First-principles data

## Cr4AlB6 in Cmmm
r2SCAN meta-GGA results
Curie–Weiss θ: 481 K

## ScTi₃ in P6₃/mmc
r2SCAN meta-GGA results
Curie–Weiss θ: -30 K

## Cs₂MnSn₃O₈ in R3m
r2SCAN+U results
Curie–Weiss θ: -10 K

## Sr₂OsO₅ in Pnma
r2SCAN meta-GGA results
remark: With all its spins parallel, the crystal lies 57 meV per spin above this order in r2SCAN, which is far more than in the model. So its spins don't follow the model, and none of these values can be relied on
Curie–Weiss θ: -85 K

## Cr₄RuIr₃ in I4/mmm
r2SCAN meta-GGA results
Curie–Weiss θ: -741 K

## YAg₂F₆ in C2/m
r2SCAN meta-GGA results
Curie–Weiss θ: 326 K

## Ba₃BiRu₂O₉ in C2/c
r2SCAN meta-GGA results
Curie–Weiss θ: 441 K

## Cs₂LaGdS₄ in P3̄m1
r2SCAN+rVV10 results
Curie–Weiss θ: -13 K

## CsK₂PtO₂ in Pnnm
r2SCAN+rVV10 results
Curie–Weiss θ: 0.87 K

## Cs₂MnF₆ in Fm3̄m
r2SCAN+U results
Curie–Weiss θ: -0.67 K

## RbFeScF6 in C2
r2SCAN+U results
Curie–Weiss θ: 0.24 K

## SrCuIrO₆ in C2
r2SCAN meta-GGA results
Curie–Weiss θ: -25 K

## NaGdTiO4 in P4/nmm
r2SCAN meta-GGA results
Curie–Weiss θ: -14 K

## FeInAlF₆ in C2
r2SCAN+U results
Curie–Weiss θ: -0.16 K

## Rb₂NaMnO₄ in P2₁/m
r2SCAN+U results
Curie–Weiss θ: 1.5 K

## Ni₃MoO₄(TeO₃)₂ in P2₁2₁2₁
r2SCAN+U results
Curie–Weiss θ: -12 K